{"compound": "CaSc₂Se₄", "space_group": "Cmcm, #63", "method": "r²SCAN+SOC", "r²SCAN bandgap including SOC [eV]": 0.76}
{"compound": "Li₅NAt₂", "space_group": "Immm, #71", "method": "r²SCAN+SOC", "r²SCAN bandgap including SOC [eV]": 2.22}
{"compound": "WMoTe3Se", "space_group": "P-6m2", "method": "r²SCAN+SOC", "r²SCAN bandgap including SOC [eV]": 0.16}
{"compound": "SrNiF₆", "space_group": "R3̄m, #166", "method": "r²SCAN+SOC", "r²SCAN bandgap including SOC [eV]": 2.09}
{"compound": "Na₃BiCd₂O₆", "space_group": "C2/m, #12", "method": "r²SCAN+SOC", "r²SCAN bandgap including SOC [eV]": 1.44}
{"compound": "Bi₃O₄At", "space_group": "P4/mmm, #123", "method": "r²SCAN+SOC", "r²SCAN bandgap including SOC [eV]": 0.39}
{"compound": "Rb₄MgH₆", "space_group": "P4/mnc, #128", "method": "r²SCAN+SOC", "r²SCAN bandgap including SOC [eV]": 2.58}
{"compound": "Ca₂NbN₃", "space_group": "Cmc2₁, #36", "method": "r²SCAN+SOC", "r²SCAN bandgap including SOC [eV]": 3.07}
{"compound": "Pb₁₃O₁₀Br₆", "space_group": "C2/c, #15", "method": "r²SCAN+SOC", "r²SCAN bandgap including SOC [eV]": 2.34}
{"compound": "Na₃Ac₂(BO₃)₃", "space_group": "Amm2, #38", "method": "r²SCAN+SOC", "r²SCAN bandgap including SOC [eV]": 4.11}
{"compound": "AcSc(PO₄)₂", "space_group": "P3̄m1, #164", "method": "r²SCAN+SOC", "r²SCAN bandgap including SOC [eV]": 4.72}
{"compound": "C8H20N2O9", "space_group": "C2/c", "method": "r²SCAN+SOC", "r²SCAN bandgap including SOC [eV]": 3.85}